Calculated properties

Co2O3F [Cmce] | r2SCAN+U | unit cell volume: 468.5 Å³ | number of atoms in the cell: 48 | volume per atom: 9.760 Å³
cubic V3RuN (vanadium ruthenium nitride) [Pm-3m] | PBEsol | volume of the conventional unit cell (5 atoms): 58.06 Å³
LiPd6B [R-3] | r2SCAN | cell volume (hexagonal axes, 24 atoms): 335.3 Å³
tetragonal HfGeTe [P4/nmm] | LDA | conventional cell volume (Z = 2): 122.0 Å³
trigonal GeSiC2 [P3m1] | LDA | unit cell volume (8 atoms): 88.13 Å³
tetragonal Rh8Ge (rhodium germanide) [I4/mmm] | r2SCAN+rVV10 | cell volume (18 atoms): 245.6 Å³ | volume per atom: 13.64 Å³
monoclinic RuOsSi2 (ruthenium osmium silicide) [P2_1] | r2SCAN | cell volume V (Z = 2): 105.8 Å³
tetragonal Co2HfSi2 (cobalt hafnium silicide) [I4/mmm] | BEEF-vdW | unit cell volume: 133.5 Å³ | number of formula units Z: 2 | volume per atom: 13.35 Å³